## LaAuGe(10-12) slab [P6_3mc], top layer a half layer of Au, then Ge and 2 La
r²SCAN results
vacuum work function: 3.19 eV

## TmPtSb [F-43m], N_Sb, in the growth limit that most favours this defect
r2SCAN with HSE06 band edges results
remark: further charges may be stable
defect formation energy with E_F halfway between the VBM and CBM: 4.48 eV

## gallium nitride, C_N-Cd_Ga complex
HSE06 results
complex binding energy (isolated defects minus complex) for (C_N-Cd_Ga)[2+] from C_N[+] + Cd_Ga[+]: 3.03 eV
complex binding energy (isolated defects minus complex) for (C_N-Cd_Ga)[-] from C_N[0] + Cd_Ga[-]: 0.60 eV
complex binding energy (isolated defects minus complex) for (C_N-Cd_Ga)[2-] from C_N[-] + Cd_Ga[-]: -0.85 eV

## amorphous tantalum titanium silicon oxide (Ta0.54Ti0.36Si0.1O2.27)
r2SCAN+rVV10 results
remark: a learned potential made the glass
glass-limit thermal conductivity at 300 K from Cahill's formula: 0.91 W/mK
glass-limit thermal conductivity from Cahill's formula for T ≫ Θ_D: 1.0 W/mK
longitudinal wave velocity: 4.69 km/s
transverse sound velocity: 2.63 km/s

## BaVNiP2 [I-4m2], +0.8% biaxial strain in the (110) plane
HSE06 results
calculated E_gap: 0.00 eV

## potassium nickel(IV) periodate [P312], electrons
r2SCAN + SOC results
remark: The electrons are so heavy that they may hop rather than move in bands, which the calculation assumes
300 K Seebeck coefficient when doped to 1e+18 carriers per cubic centimeter: -757 μV K⁻¹
300 K Seebeck coefficient when doped to 1e+19 carriers per cubic centimeter: -558 μV K⁻¹
300 K Seebeck coefficient when doped to 1e+20 carriers per cubic centimeter: -361 μV K⁻¹
300 K Seebeck coefficient when doped to 1e+21 carriers per cubic centimeter: -170 μV K⁻¹

## LaY4Cu5 [P4/mmm]
r²SCAN results
reflectivity (450 nm): 41 %
reflectivity (550 nm): 39 %
reflectivity (633 nm): 50 %
reflectivity (650 nm): 53 %

## ZrTiSi [P-62m]
HSE06 results
D(E) averaged from about 0.2 eV below to about 0.2 eV above E_F: 0.403 states/eV per atom

## CaY3Ni14 [R3m]
r²SCAN results
ω_p: 2.92 eV
rms band velocity at the Fermi level: 2.41 ×10⁵ m/s
ρ·λ: 16.1 ×10⁻¹⁶ Ω m²
ω_p,min: 2.41 eV
highest plasma frequency ω_p in any direction: 3.14 eV
ρλ along the most favorable axis: 14.2 ×10⁻¹⁶ Ω m²

## SiGe [P-6m2], (10-10) plane strained biaxially by +1.5%
TASK results
harmonic mean of the directional hole effective masses: 0.191 m_e

## Au2TeS [Cm]
r2SCAN+rVV10 results
colour parameter L*: 75
a* (CIELAB colour): -1
b* coordinate in CIELAB colour space: 2
CIELAB chroma C*: 2

## Y2CoCuC [P4/mmm], cell parameters taken from Y2CoPdC
optB88-vdW results
net magnetic moment μ: 0.00 Bohr magnetons per atom

## magnesium manganite [I4_1/a]
HSE06 results
calculated E_g (direct): 2.91 eV

## Tl2ZrTe3 [P21/m]
the study of doping limits (r2SCAN, against HSE06's band edges) results
n-type Fermi-level limit below E_C: -0.20 eV
Fermi-level limit for hole doping, measured upward from the top of the valence band: -0.81 eV

## K5Na(S2O6)2Cl2 [P4/mnc]
r²SCAN results
theoretical density: 2.42 g/cm3

## C15H10Cl3NO2 [P-1]
r2SCAN+rVV10 results
valence-band separation E_v1 − E_v2: 0.15 eV

## Ca5MgIn6 [Immm]
r²SCAN results
reflectivity (450 nm): 57 %
reflectivity (550 nm): 58 %
reflectivity (633 nm): 68 %
reflectivity (650 nm): 70 %

## Y2IrPdIn4 [Amm2]
r²SCAN results
Pd quadrupolar asymmetry parameter η_Q: 1
Pd quadrupolar coupling magnitude: 36.5 MHz
highest nuclear quadrupole resonance frequency of palladium: 9.66 MHz

## GeB3 [Imma]
r²SCAN results
pressure shift rate of the highest-frequency vibrational mode: 8.0 cm-1/GPa
−∂ln ν/∂ln V for the topmost phonon mode: 1.16
minimum mode Grüneisen parameter for frequencies at or above 50 cm-1: -0.58
elastic bulk modulus: 152 GPa

## MgCo2Ge2 [I4/mmm]
r²SCAN results
unscreened Drude plasma energy: 4.26 eV
lowest principal unscreened plasma frequency: 3.81 eV
energy of the lowest-lying plasmon: 16.67 eV
quasi-static Q_LSPR (−ε_1/ε_2) at 633 nm: 0.33
solar absorptance of an opaque sample: 46 %
visible light transmittance of a 10 nm film: 42 %

## Ga2Al2BAs5 [R3m]
SevenNet-0 (machine-learned potential) results
softest optical mode frequency at q = 0 (negative if unstable): 41.30 1/cm

## V3O7(OH) [P21/m]
Meep, on r2SCAN+U with the gap of HSE06 results
wire-grid PER at 248 nm: 26.7 dB
wire-grid transmission for the passed polarisation at 248 nm: 47 %

## Pnma Ni2Si(100) on I-42d CuGaSe2(101)
r2SCAN+rVV10 results
shortest interfacial contact distance: 2.24 Å
interfacial dipole energy: -0.0617 eV

## Sr3Fe2TiO9 [P4/mmm]
HSE06 results
calculated bandgap E_g for a single spin orientation: 1.87 eV

## Sr4Ca4Mn7TiO24 [Cm]
HSE06 results
calculated E_g (direct): 2.07 eV

## scheelite-type SrZnF4, v_F, in the growth limit that most favours this defect
r2SCAN with HSE06 band edges results
remark: further charges may be stable
defect formation energy with E_F halfway between the VBM and CBM: -0.23 eV

## Sc4GeC2S [P-6m2]
r²SCAN results
electric field gradient (EFG) V_zz at sulfur nuclei: 2.55 ×10²¹ V/m²
S quadrupolar asymmetry parameter η_Q: 0.00
S quadrupolar coupling magnitude: 4.28 MHz
highest nuclear quadrupole resonance frequency of sulfur: 2.14 MHz

## Al2O3 with a crystalline Ta3Pt metal gate, interfacial oxygen 2 nm⁻²
r²SCAN results
remark: a learned potential made the glass; this method failed its lab check
gate electrode EWF: 4.248 eV

## Fe3Zn [Cmmm]
r²SCAN results
theoretical density: 7.93 g/cm3
decomposition energy ΔE_d (compound minus competing phases): 10 meV per atom
atomisation energy per atom: 3.87 eV atom⁻¹
density of states at the Fermi level: 0.36 per eV per atom

## AgCu [P63/mmc]
BLYP results
softest optical mode frequency at q = 0 (negative if unstable): 70.09 1/cm

## Ni7GeP2 [I4/mmm]
r²SCAN results
electric field gradient (EFG) V_zz at germanium nuclei: -1.42 ×10²¹ V/m²
Ge quadrupolar asymmetry parameter η_Q: 0.00
Ge quadrupolar coupling magnitude: 6.74 MHz
highest nuclear quadrupole resonance frequency of germanium: 1.12 MHz
electric field gradient (EFG) V_zz at phosphorus nuclei: 0.99 ×10²¹ V/m²
P quadrupolar asymmetry parameter η_Q: 0.00

## CaRhAg [Imma]
r²SCAN results
colour parameter L*: 80
a* (CIELAB colour): 1
b* coordinate in CIELAB colour space: 1
CIELAB chroma C*: 1